Li8PoO6 in R-3 was studied in r2SCAN meta-GGA, where its effective mass of conduction electrons within the a–b plane equals 1.1 mₑ and its electron effective mass m_e* along the c direction equals 0.89 mₑ. melt-quenched amorphous Hf–Si–O (17.7 at.% Hf, 15.7 at.% Si and 66.7 at.% O) was studied in r2SCAN+rVV10 (remark: a learned potential made the glass; this method failed its lab check; its conductivities tend to be low), where its Allen–Feldman κ at 100 K equals 0.327 W m-1 K-1, its Allen–Feldman κ at 150 K equals 0.444 W m-1 K-1, its Allen–Feldman κ at 200 K equals 0.529 W m-1 K-1, its Allen–Feldman κ at 250 K equals 0.591 W m-1 K-1, its Allen–Feldman κ at 400 K equals 0.702 W m-1 K-1 and its Allen–Feldman κ at 500 K equals 0.741 W m-1 K-1. YIrBi in F-43m, no. 216 was studied in r2SCAN+rVV10, where its mean atoms-in-molecules (AIM) charge on Y equals 1.71 e, its mean atoms-in-molecules (AIM) charge on Ir equals -1.60 e and its mean atoms-in-molecules (AIM) charge on Bi equals -0.11 e. Within r2SCAN with HSE06 band edges, a missing K atom (V(K)) in KTlO₂ in R-3m, no. 166 (defect formation energy minimized over growth conditions) is found to have an energy of formation for net charge +3 with the electron chemical potential at the VBM of -0.21 eV, an energy of formation for net charge +2 with the electron chemical potential at the VBM of 0.24 eV and an energy of formation for net charge -1 with the electron chemical potential at the VBM of 2.39 eV. Within r2SCAN meta-GGA, Ir₂SnP in P2₁/c, no. 14 is found to have an ε_1 at 633 nm of 13 and an imaginary permittivity ε″ at 633 nm of 23. Ag₂BiScS₄ in P2/m, no. 10 was studied in r2SCAN meta-GGA, where its hydrostatic pressure coefficient of the energy gap equals -75.6 meV/GPa, its computed bandgap volume deformation potential α_V equals 5.06 eV, its computed V(∂E_g^dir/∂V) equals 5.22 eV and its bulk modulus B equals 67.0 GPa. TbIr₃B₂ in P6/mmm, no. 191 was studied in HSE06 hybrid DFT, where its undoped electrical conductivity over relaxation time along the a axis at room temperature equals 270 ×10¹⁸ per Ω m s, its undoped electrical conductivity over relaxation time along the a axis at 600 K equals 270 ×10¹⁸ per Ω m s, its undoped electrical conductivity over relaxation time along the a axis at 900 K equals 260 ×10¹⁸ per Ω m s, its ratio of c-axis electrical conductivity to relaxation time at room temperature without doping equals 570 ×10¹⁸ per Ω m s, its ratio of c-axis electrical conductivity to relaxation time at 600 K without doping equals 590 ×10¹⁸ per Ω m s and its ratio of c-axis electrical conductivity to relaxation time at 900 K without doping equals 610 ×10¹⁸ per Ω m s. Holes in Ba₂LaZn₂TaO₈ in P4/mmm, no. 123 was studied in HSE06+SOC, where its S at carrier concentration 1e+18 cm⁻³ and T = 300 K equals 522 uV/K, its S at carrier concentration 1e+19 cm⁻³ and T = 300 K equals 324 uV/K, its S at carrier concentration 1e+20 cm⁻³ and T = 300 K equals 143 uV/K and its S at carrier concentration 1e+21 cm⁻³ and T = 300 K equals 28 uV/K. Ti₃WAl in C2/m, no. 12 was studied in r2SCAN meta-GGA, where its elastic modulus c46 equals 6.9 GPa. Within r2SCAN meta-GGA, Ti₃Ru₂ in P4/mmm, no. 123 is found to have an imaginary dielectric function ε_2 (interband only) at 0.5 eV of 61, an imaginary dielectric function ε_2 (interband only) at 0.75 eV of 37, an imaginary dielectric function ε_2 (interband only) at 1 eV of 32, an imaginary dielectric function ε_2 (interband only) at 1.25 eV of 25, an imaginary dielectric function ε_2 (interband only) at 1.5 eV of 21 and an imaginary dielectric function ε_2 (interband only) at 2 eV of 34. Fe₁₄IrGe in Cmmm, no. 65 was studied in r2SCAN meta-GGA, where its worst-axis ρ_0λ equals 17.0 ×10⁻¹⁶ Ω m² and its transport spin polarization equals 59 %. The (11-20) surface of Hg2ZnSe3 in P3m1 (4.2 Å film) was studied in PBEsol+D3(BJ), where its surface EA equals 3.89 eV. Within r2SCAN+rVV10 shifted to the HSE06 gap, C₃₂H₂₂Cl₂N₂O₄Pd in P-1, no. 2 is found to have a zero-frequency electronic refractive index of 1.89, an optical dielectric constant of 3.56, a refractive index at 589 nm of 1.97, a Δn(λ → ∞) of 0.393, a double refraction for 589 nm light of 0.470 and a ν_d of 13. Hf₂LiNi₃Al₂ in P3m1, no. 156 was studied in MACE-MPA-0 (machine-learned potential), where its average volume per atom equals 14.7 Å3/atom. Within r2SCAN meta-GGA, the (001) Ba₂Ti₂Fe₂As₄O surface in I4/mmm, no. 139 (terminated by a half layer of Ba, with As and 2 Fe beneath) is found to have a work function φ of 1.05 eV. Within HSE06 hybrid DFT, Np2O2Te in I4/mmm is found to have a computed direct band gap of 2.26 eV. La₂Rh₃Cu in R-3m, no. 166 was studied in r2SCAN meta-GGA, where its position of the reflectivity dip equals 440 nm and its reflectance at the dip equals 50 %. Within r2SCAN+rVV10, LiMgGa2AlTe4 in P21/c is found to have an average volume per atom of 29.8 Å3/atom. AgCo₂SbTe₄ in I-42m, no. 121 was studied in r2SCAN meta-GGA, where its average DOS within approximately ±0.2 eV of the Fermi level equals 0.792 states/eV per atom, its elastic stiffness constant C11 equals 67.98 GPa, its elastic stiffness constant C12 equals 48.45 GPa, its elastic stiffness constant C13 equals 51.01 GPa, its elastic stiffness constant C33 equals 70.55 GPa and its elastic stiffness constant C44 equals -1.74 GPa. MgCu₂Zn in Fm-3m, no. 225 was studied in r2SCAN meta-GGA, where its computed electronic band gap equals 0.00 eV. Within r2SCAN+rVV10, MgC₂S₂O₆F₆ in R-3, no. 148 is found to have an average Mg vibrational frequency ω_av of 321 cm⁻¹, an average C vibrational frequency ω_av of 971 cm⁻¹, an average S vibrational frequency ω_av of 687 cm⁻¹, an average O vibrational frequency ω_av of 522 cm⁻¹ and an average F vibrational frequency ω_av of 378 cm⁻¹. Within G0W0 and the Wannier-Mott model, for the lowest exciton, which may be dark or indirect, beta-Ga₂Se₃ in Cc, no. 9 (r²SCAN-relaxed geometry) (remark: with the binding by the Wannier–Mott model) is found to have a computed optical bandgap of 2.41 eV. As measured, it has a band gap of 1.98 eV (β, 300 K, electrical). BiCuO₃ in Pnma, no. 62 was studied in r2SCAN meta-GGA, where its linear strain along a (%) per 1% increase in volume equals 0.30, its percent change in lattice parameter b per 1% change in volume equals 0.16 and its Δc/c (%) per 1% ΔV/V equals 0.54. Within GGA-PBEsol, Ba₃Hf₂O₇ in I4/mmm, no. 139 is found to have a lowest Γ-point phonon frequency excluding acoustic modes (imaginary reported as negative) of 61.45 cm⁻¹. KMnSn₂Cl₈ in P-1, no. 2 was studied in r2SCAN+U+rVV10, where its electron effective mass at 2° from [1−11] equals 0.79 mₑ, its effective electron mass along a direction 23° from [010] equals 2.5 mₑ and its electron effective mass at 12° from [10−1] equals 14 mₑ. Mg₂PdSi in R3m, no. 160 was studied in HSE06 hybrid DFT, where its computed electronic band gap equals 0.00 eV. Within r2SCAN meta-GGA, KNaGdTaO₅ in P4/nmm, no. 129 is found to have a K/μ of 2.04, a compressional wave velocity of 4.87 km/s, a shear sound velocity of 2.65 km/s, a mean sound speed of 2.96 km/s, a Debye temperature T_D of 360 K and a minimum lattice thermal conductivity κ_min of 0.95 W m-1 K-1. PtN₂ in Pa-3, no. 205 was studied in r2SCAN meta-GGA, where its shear modulus G equals 205 GPa and its elastic modulus (E) equals 506 GPa. Within r2SCAN+rVV10, a neutral missing Ba atom (V(Ba)) in cubic antiperovskite Ba₃SnO (in the barium-rich limit) is found to have a formation energy of 1.86 eV. Within r2SCAN meta-GGA, the (001) CuNb₃O₈ surface in P2₁/c, no. 14 (on: cation) is found to have an adsorption energy of CO at a cation site of -1.15 eV. Within r2SCAN meta-GGA, Th4AmO10 in I4/mmm is found to have an unscreened plasma frequency of 0.87 eV, a Fermi-surface rms average of v_F of 2.00 ×10⁵ m/s, a ρ_0λ product of 131 ×10⁻¹⁶ Ω m², a min. plasma freq. of 0.01 eV, a plasma frequency along the direction where it is highest of 1.06 eV and a product of resistivity and electron mean free path along the most favourable axis of 87.4 ×10⁻¹⁶ Ω m². CuP₂Se in Pbca, no. 61 was studied in r2SCAN+rVV10, where its Cu 3d PDOS per atom integrated over occupied states equals 9.7, its occupied Cu 3d band centre relative to the VBM equals -2.69 eV, its P 3p PDOS per atom integrated over occupied states equals 3.4, its Se 4p PDOS per atom integrated over occupied states equals 4.5 and its occupied Se 4p band centre relative to the VBM equals -3.25 eV.